DFT results

Zn$_{4}$Zr (space group Fm$\bar{3}$m, No. 225) by r²SCAN -> Zn–Zn nearest-neighbor distance 2.52 Å, distance between the nearest zirconium and zinc atoms 2.72 Å
1T-SSeTi by rev-vdW-DF2 -> volume per atom 20 Å³/atom
Ti2CoIr2CuAl2 (space group P-4m2) by r²SCAN -> Ti 3d orbital occupancy per atom 2.9, occupied Ti 3d band centre relative to E$_{F}$ -2.72 eV, Co 3d orbital occupancy per atom 7.8, occupied Co 3d band centre relative to E$_{F}$ -2.40 eV, Ir 5d orbital occupancy per atom 8.1, occupied Ir 5d band centre relative to E$_{F}$ -3.59 eV
Sb$_{4}$Se$_{7}$Si (space group P$\bar{3}$m1, No. 164) by rVV10 -> Hill shear modulus 25.48 GPa, Hill Young's modulus E$_{H}$ 63.40 GPa, elastic stiffness coefficient c$_{11}$ 89.37 GPa, elastic stiffness coefficient c$_{12}$ 23.97 GPa, elastic stiffness coefficient c$_{13}$ 25.82 GPa, elastic stiffness coefficient c$_{33}$ 52.33 GPa
Cl$_{2}$PtTe (space group P2$_{1}$/m, No. 11) by r²SCAN+rVV10 -> m* of holes at 9° from the c-axis 0.80 m0, hole eff. mass (b direction) 1.1 m0, hole eff. mass (9° from bc-plane normal) 6.4 m0
Al$_{4}$Ni$_{5}$Si (space group P4/mmm, No. 123) by SevenNet-0 (machine-learned potential) -> lowest Γ-point phonon frequency excluding acoustic modes (imaginary reported as negative) 72.65 cm^-1
ZnMoTeO6 (space group P21212), F on O's site, site 4c at 0.22 0.67 0.11 by r²SCAN+rVV10 with HSE06 band edges -> emission linewidth at room temperature for hole capture by the 0 charge state 0.66 eV
MgNiS$_{2}$ (space group P$\bar{4}$m2, No. 115) by rVV10 -> density 3.180 g/cm^3, mean nearest-neighbor separation 2.363 Å, lattice parameter along the a axis 4.352 Å, c lattice constant 4.055 Å, mean distance between the magnesium site and the 4 closest atoms 2.363 Å
NbVRu (space group Cm) by r²SCAN -> computed band gap E$_{g}$ 0.0 eV
S$_{3}$SeW$_{2}$ (space group Imm2, No. 44) by r²SCAN -> heat of formation -0.6 eV atom⁻¹
CoCuGaTi (space group F$\bar{4}$3m, No. 216), at 4 GPa by PET-OMat-S (machine-learned potential) -> lowest Γ-point phonon frequency excluding acoustic modes (imaginary reported as negative) 134.3 cm^-1
AlInN$_{2}$ (space group Pmc2$_{1}$, No. 26), magnesium replacing indium (MgIn) by DD-RSH-CAM (remark: further charges may be stable) -> E(0/-) - E$_{VBM}$ 0.87 eV, E$_{CBM}$ - E(0/-) 2.02 eV
AuHf$_{2}$Ti (space group P4/mmm, No. 123) by r²SCAN -> ⟨q$_{Bader}$⟩(Hf) 0.39 e, ⟨q$_{Bader}$⟩(Ti) 0.63 e, ⟨q$_{Bader}$⟩(Au) -1.42 e
zircon-type O$_{4}$ScV (space group I4$_{1}$/amd, No. 141) by PET-OMAD-S+D3(BJ) (machine-learned potential) -> average lattice thermal conductivity at room temperature 4.230 W/m·K, κ$_{L}$ perpendicular to c at room temperature 4.113 W/m·K, c-axis lattice thermal conductivity at room temperature 4.463 W/m·K, average κ$_{L}$ at room temperature (isotopically pure) 4.234 W/m·K
C$_{8}$H$_{20}$N$_{2}$O$_{2}$S (space group C2/c, No. 15) by r²SCAN+rVV10 -> distance between the nearest hydrogen and nitrogen atoms 1.02 Å, distance between the nearest carbon and hydrogen atoms 1.09 Å, distance between the nearest oxygen and sulfur atoms 1.44 Å
Li$_{2}$O$_{15}$P$_{2}$U$_{3}$ (0 0 1) surface (space group I4$_{1}$/amd, No. 141), UO$_{2}$ termination above 2 O, from the bulk band edges by HSE -> surface EA 3.3 eV